DFT results

r2SCAN+rVV10 run on TaNi₆In intermetallic [P6₃/mmc] finished: volume of the unit cell = 193.6 Å³, number of atoms in the cell = 16
PBEsol run on AgCu4CoSn2 [Pmm2] finished: volume of the unit cell (Z = 1) = 114.3 Å³
HSE06 run on Ni₁₀InSn₅ intermetallic [Immm] finished: volume of the unit cell (32 atoms) = 447.2 Å³
HSE06 run on Hg3 I3 N1 [Pm] finished: volume of the unit cell = 223.6 Å³, number of atoms in the cell = 7
r2SCAN run on titanium gallium sulfide Ti₆Ga₂S [Fm3̄m] finished: volume of the unit cell (36 atoms) = 601.8 Å³
r2SCAN run on DyMnB4 [Pbam] finished: volume of the unit cell (Z = 4) = 232.1 Å³
SevenNet-l3i5 (machine-learned potential) run on CuAuNiGa intermetallic [F4̄3m] finished: volume of the unit cell (Z = 4) = 222.5 Å³
PBEsol run on chromium silicide Cr₃Si₄ [I4/mmm] finished: volume of the unit cell = 162.3 Å³, number of atoms in the cell = 14
PBEsol run on V₃Cu₅ intermetallic [Amm2] (remark: doubtful) finished: volume of the unit cell = 193.2 Å³, number of atoms in the cell = 16, volume per atom = 12.07 Å³
HSE06 run on SrZrO3 [Pnma] finished: volume of the unit cell = 276.0 Å³, number of atoms in the cell = 20, volume per atom = 13.80 Å³
PBE run on Cr3Si-type Nb₃Sb finished: volume of the unit cell = 149.4 Å³, number of formula units Z = 2, volume per atom = 18.68 Å³
LDA run on potassium hafnium niobium oxide K₂HfNbO₆ [Fm3̄m] finished: volume of the unit cell (Z = 4) = 518.7 Å³
PET-OMAD-S (machine-learned potential) run on hafnium nickel silicide HfNi₂Si₂ [I4/mmm] finished: volume of the unit cell = 132.6 Å³, number of formula units Z = 2
MACE-MPA-0 (machine-learned potential) run on VRuAgZn intermetallic [F4̄3m] finished: volume of the unit cell (16 atoms) = 232.8 Å³
r2SCAN run on titanium vanadium carbide Ti₂V₂C₃ [R3̄m] finished: volume of the unit cell (hexagonal axes) = 219.9 Å³, number of atoms in the cell = 21, volume per atom = 10.47 Å³
PBEsol run on indium gallium aluminum arsenide In₂Ga₂AlAs₅ [Cm] finished: volume of the unit cell = 496.1 Å³, number of atoms in the cell = 20
r2SCAN run on Zr5Al3N [P63/mcm] finished: volume of the unit cell = 330.8 Å³, number of formula units Z = 2
r2SCAN run on zirconium aluminum oxide Zr₃AlO [Pm3̄m] finished: volume of the unit cell = 87.35 Å³, number of atoms in the cell = 5
r2SCAN run on SrZn2N2 [P-3m1] finished: volume of the unit cell = 67.46 Å³, number of formula units Z = 1, volume per atom = 13.49 Å³
r2SCAN run on K2NdP5O15 [Cc] finished: volume of the unit cell = 1297 Å³, number of formula units Z = 4
r2SCAN run on Ho2Si4CN6 [P21/c] finished: volume of the unit cell (52 atoms) = 601.6 Å³
PET-OMAD-S+D3(BJ) (machine-learned potential) run on magnesium indium aluminum oxide Mg₂InAl₃O₈ [Cm] finished: volume of the unit cell (28 atoms) = 288.4 Å³, volume per atom = 10.30 Å³
r2SCAN0+SOC run on Al3 As3 Ga2 N1 P1 [Cm] finished: volume of the unit cell = 385.0 Å³, number of formula units Z = 2
r2SCAN run on ZrSn2 [I4/mcm] finished: volume of the unit cell = 322.2 Å³, number of formula units Z = 4
LDA run on SnPt2Se6 [C2/m] finished: volume of the unit cell = 395.5 Å³, number of formula units Z = 2, volume per atom = 21.97 Å³
LDA run on gold aluminum sulfide AuAlS₂ [I4̄2d] finished: volume of the unit cell = 323.3 Å³, number of atoms in the cell = 16
r2SCAN run on Cu3Zn2O5 [C2] finished: volume of the unit cell = 451.2 Å³, number of formula units Z = 4
PET-OMAD-S (machine-learned potential) run on MgPdAu6 [Fmmm] finished: volume of the unit cell (32 atoms) = 529.1 Å³
r2SCAN+U run on rubidium manganese iodide Rb₇Mn₂I₁₁ [C2/c] finished: volume of the unit cell (160 atoms) = 7811 Å³
r2SCAN run on As1 Li1 Mg1 S4 [I4̄] finished: volume of the unit cell (Z = 2) = 333.5 Å³
LDA run on copper scandium gallium carbide CuScGaC₂ [P4̄m2] finished: volume of the unit cell (5 atoms) = 63.67 Å³, volume per atom = 12.73 Å³
r2SCAN run on lithium scandium aluminum carbide Li₃ScAl₂C₃ [Imm2] finished: volume of the unit cell = 192.4 Å³, number of formula units Z = 2, volume per atom = 10.69 Å³